Calculated properties

Task: estimate the r²SCAN+U result for Ga2Mn2O7 (Fd-3m, no. 227).
Answer: minimum splitting between the top two valence bands near the VBM 0.00 eV, smallest principal effective mass of holes 1.63 mₑ, mh* along the heaviest direction 1.63 mₑ, separation ΔE between the top valence band and the next lower band at the hole band edge 0.00 eV, energy separation between the CBM and the opposite-spin conduction band edge 1.06 eV and depth of the highest opposite-spin valence state below the valence band maximum 0.01 eV

Task: estimate the r²SCAN+D4 result for Bi2ClIO2 (P4mm, no. 99).
Answer: minimum splitting between the top two valence bands near the VBM 0.55 eV, smallest principal effective mass of holes 0.51 mₑ, separation ΔE between the top valence band and the next lower band at the hole band edge 0.80 eV and hole effective mass averaged in the layer plane 0.51 mₑ

Task: estimate the r²SCAN+D4 result for 1T-GeS2.
Answer: minimum splitting between the top two valence bands near the VBM 0.16 eV, smallest principal effective mass of holes 0.39 mₑ, mh* along the heaviest direction 4.67 mₑ, separation ΔE between the top valence band and the next lower band at the hole band edge 0.35 eV and mean conduction-band effective mass parallel to the layers 0.30 mₑ